crystal; space group; theory; remark; enthalpy of formation [eV atom⁻¹]
BaAuO2; P63/mmc; LDA; doubtful: it includes the strain energy of another functional's geometry; -1.60